Simulation summary

compound & symmetry & method & result \\
\hline
orthorhombic Ba$_{5}$H$_{2}$O$_{2}$I$_{4}$ & Cmcm & r²SCAN+rVV10 & conventional cell volume 1597 Å³; number of atoms in the cell 52 \\
cubic Zr$_{6}$GaSb & Pm-3 & r2SCAN & conventional cell volume 172.2 Å³; number of formula units Z 1; volume per atom 21.52 Å³ \\
rhombohedral Sr$_{2}$FeRhO$_{6}$ & R-3m & r2SCAN & conventional cell volume (hexagonal axes) 741.6 Å³; number of formula units Z 6 \\
Pt3AgAu & P1 & PET-MAD-S 1.6 (machine-learned potential) & conventional cell volume (Z = 3) 240.8 Å³ \\
ZnLaNi2As2 & P-3m1 & r²SCAN+rVV10 & conventional cell volume 100.0 Å³; number of formula units Z 1 \\
monoclinic RbLiTeBr$_{4}$Cl$_{2}$ & C2 & HSE06 & conventional cell volume 635.5 Å³; number of formula units Z 2 \\
monoclinic NbPd$_{2}$CoSi$_{4}$ & Pm & PET-OMat-S (machine-learned potential) & conventional cell volume (Z = 1) 114.7 Å³; volume per atom 14.34 Å³ \\
monoclinic Y$_{6}$Co$_{3}$Pd$_{2}$AuC$_{3}$ & C2/m & PET-OMat-S (machine-learned potential) & conventional cell volume (Z = 2) 538.4 Å³ \\
rhombohedral MgFeSn$_{2}$O$_{6}$ & R3 & PBEsol & conventional cell volume (hexagonal axes, Z = 3) 343.6 Å³ \\
hexagonal Li$_{2}$Rh$_{3}$PdBi$_{3}$ & P6$_{3}$/mcm & r²SCAN+rVV10 & conventional cell volume 315.2 Å³; number of atoms in the cell 18; volume per atom 17.51 Å³ \\
rhombohedral Mo$_{4}$Mn$_{2}$Ru$_{7}$ & R-3m & PBE & conventional cell volume (hexagonal axes, 39 atoms) 588.9 Å³ \\
tetragonal Pb$_{3}$ZnSnS$_{5}$ & I4mm & PBEsol & conventional cell volume 480.0 Å³; number of atoms in the cell 20; volume per atom 24.00 Å³ \\
HfPt2S2Se4 & C2/m & r²SCAN+D3(BJ) & conventional cell volume 395.8 Å³; number of atoms in the cell 18; volume per atom 21.99 Å³ \\
orthorhombic MnNiP & Pnma & PET-OMat-S (machine-learned potential) & conventional cell volume 136.1 Å³; number of formula units Z 4; volume per atom 11.34 Å³ \\
tetragonal Cs$_{3}$MnI$_{5}$ & I4/mcm & r²SCAN+rVV10 & conventional cell volume 1659 Å³; number of atoms in the cell 36; volume per atom 46.09 Å³ \\
trigonal Bi$_{2}$CN$_{2}$O$_{2}$ & P-3m1 & PET-OMat-S (machine-learned potential) & conventional cell volume 111.8 Å³; number of atoms in the cell 7 \\
rhombohedral NdAlO$_{3}$ & - & PBE & conventional cell volume (hexagonal axes) 326.7 Å³; number of atoms in the cell 30; volume per atom 10.89 Å³ \\
Ga3Al2N3As2 & R3m & r2SCAN & conventional cell volume (hexagonal axes) 454.9 Å³; number of atoms in the cell 30 \\
tetragonal FeCuS & P4/nmm & HSE06 & conventional cell volume 78.82 Å³; number of formula units Z 2 \\
tetragonal TaNb$_{2}$Al & P4/mmm & r²SCAN+SOC & conventional cell volume (4 atoms) 69.64 Å³ \\
GdRh & Pm-3m & rev-vdW-DF2 & conventional cell volume 40.54 Å³; number of atoms in the cell 2; volume per atom 20.27 Å³ \\
cubic Sr$_{2}$AgGa & Fm-3m & r²SCAN-L & conventional cell volume 471.8 Å³; number of formula units Z 4 \\
orthorhombic TiSnF$_{8}$ & Cmmm & PET-MAD-S 1.6+D3(BJ) (machine-learned potential) & conventional cell volume (Z = 2) 250.3 Å³; volume per atom 12.51 Å³ \\
orthorhombic MgCoSi$_{3}$ & Cmmm & r2SCAN & conventional cell volume 302.6 Å³; number of formula units Z 4; volume per atom 15.13 Å³ \\
tetragonal ZnAl$_{2}$SiN$_{4}$ & I-42m & r²SCAN+rVV10 & conventional cell volume 164.5 Å³; number of formula units Z 2; volume per atom 10.28 Å³ \\
cubic Li$_{2}$CuSn & F-43m & LDA & conventional cell volume (Z = 4) 230.3 Å³ \\
RbKMn2Cl6 & Cmmm & r2SCAN & conventional cell volume 505.8 Å³; number of formula units Z 2 \\
Y2AgF8 & C2/m & LDA & conventional cell volume (22 atoms) 297.0 Å³; volume per atom 13.50 Å³ \\
orthorhombic WMo$_{2}$Si$_{6}$ & Fmmm & PBEsol & conventional cell volume 478.8 Å³; number of atoms in the cell 36; volume per atom 13.30 Å³ \\
monoclinic ordered In$_{0.5}$Ga$_{0.5}$Y$_{2}$N$_{3}$ & Cm & MACE-MPA-0 (machine-learned potential) & conventional cell volume (24 atoms) 389.0 Å³ \\
hexagonal Ti$_{2}$Al & P-62m & r²SCAN+D3(BJ)-ATM & conventional cell volume 98.78 Å³; number of atoms in the cell 6 \\
tetragonal NbRu$_{5}$Al$_{4}$ & P4/mmm & r²SCAN+D3(BJ)-ATM & conventional cell volume (10 atoms) 137.5 Å³ \\